First-principles data

Within DFT (PBEsol), ZrHf2CN2 (I4/mmm) is found to have a unit cell volume (Z = 2) of 142.1 Å³. MgSc2In (Pmmm) was studied in PET-OMat-S (machine-learned potential), where its conventional cell volume (Z = 1) equals 91.36 Å³. lanthanum dititanate (La2Ti2O7) (P21) was studied in r2SCAN meta-GGA, where its cell volume V equals 560.1 Å³ and its number of atoms in the cell equals 44. ZnAg2Au3 (Cmmm) was studied in r2SCAN meta-GGA, where its cell volume equals 404.9 Å³ and its number of formula units Z equals 4. Within r2SCAN meta-GGA, SrTe2O7 (P212121) is found to have a unit-cell volume (Z = 4) of 595.6 Å³. Within DFT (PBEsol), SiGe (Pmma) is found to have a cell volume V (4 atoms) of 85.75 Å³. Within r2SCAN meta-GGA, LaPdAs (P63/mmc) is found to have a unit cell volume of 134.7 Å³ and a number of formula units Z of 2. Na3AlTi2O6 (C2/m) was studied in r2SCAN meta-GGA, where its unit cell volume equals 247.2 Å³ and its number of atoms in the cell equals 24. Na2FeRhO6 (R3) was studied in DFT (PBEsol), where its cell volume V (hexagonal axes, Z = 3) equals 347.4 Å³. TiZrSi2 (Pmn21) was studied in DFT-LDA, where its unit cell volume equals 125.1 Å³ and its number of formula units Z equals 2. BaCaZr2O6 (Fm-3m) was studied in SevenNet-0 (machine-learned potential), where its cell volume equals 597.1 Å³, its number of formula units Z equals 4 and its volume per atom equals 14.93 Å³. HgCd3STe3 (R3m) was studied in PET-MAD-S 1.6 (machine-learned potential), where its cell volume V (hexagonal axes) equals 784.5 Å³, its number of atoms in the cell equals 24 and its volume per atom equals 32.69 Å³. Within r2SCAN meta-GGA, Al4AuPdY2 (Pm) is found to have a cell volume (Z = 1) of 152.8 Å³. Within r2SCAN meta-GGA, RuY3Ba (Pmma) is found to have a unit cell volume (10 atoms) of 337.2 Å³. Within r2SCAN meta-GGA, ZnNi8 (I4/mmm) is found to have a volume of the conventional unit cell of 192.8 Å³ and a number of formula units Z of 2. Within r2SCAN meta-GGA, inverse perovskite InSc3N is found to have a unit cell volume of 88.40 Å³ and a number of formula units Z of 1. Within PBE+SOC, CdCsI2Br (C2) is found to have a unit cell volume (Z = 4) of 811.6 Å³. ZnMgH3F (Cm) was studied in DFT (PBE), where its unit-cell volume equals 244.5 Å³, its number of formula units Z equals 4 and its volume per atom equals 10.19 Å³. vanadium dioxide (VO2) (Pbca) was studied in HSE06 hybrid DFT, where its volume of the unit cell equals 243.4 Å³ and its number of formula units Z equals 8. Within r2SCAN meta-GGA, TcMg2O4 (Imm2) is found to have a volume of the conventional unit cell of 304.4 Å³ and a number of atoms in the cell of 28. Within RPBE, gold (Au) (Fm-3m) is found to have a volume of the unit cell (4 atoms) of 73.88 Å³. Ca2PbZrO6 (Fm-3m) was studied in r2SCAN meta-GGA, where its unit-cell volume equals 572.4 Å³ and its number of atoms in the cell equals 40. Within r2SCAN+D3(BJ), TaZrSTe3 (P3m1) is found to have a volume of the conventional unit cell of 159.7 Å³ and a number of atoms in the cell of 6. AgPd4Mo (Pmmm) was studied in EAM (force field), where its unit cell volume equals 93.59 Å³, its number of formula units Z equals 1 and its volume per atom equals 15.60 Å³. AgNaY2S4 (Pm) was studied in PET-OMat-S (machine-learned potential), where its cell volume V (Z = 1) equals 191.4 Å³. CdO (Pm-3m) was studied in r2SCAN meta-GGA, where its unit cell volume equals 24.39 Å³ and its number of formula units Z equals 1. Within r2SCAN+rVV10, alpha-palladium chloride is found to have a cell volume of 134.6 Å³, a number of formula units Z of 2 and a volume per atom of 22.44 Å³. Within DFT (PBEsol), Cu3Ni2 (C2/m) is found to have a unit cell volume of 109.5 Å³ and a number of formula units Z of 2. Within PET-OMAD-S (machine-learned potential), rhenium ditelluride (ReTe2) (Pa-3) is found to have a unit cell volume of 273.0 Å³ and a number of formula units Z of 4. AlGa4NAs4 (I-4m2) was studied in PBE+D3, where its volume of the unit cell equals 416.9 Å³, its number of atoms in the cell equals 20 and its volume per atom equals 20.85 Å³. Cs3BI6 (P3) was studied in r2SCAN meta-GGA, where its volume of the unit cell (10 atoms) equals 493.0 Å³. CuNaS (P63/mmc) was studied in r2SCAN+D3(BJ), where its cell volume equals 102.3 Å³, its number of atoms in the cell equals 6 and its volume per atom equals 17.06 Å³.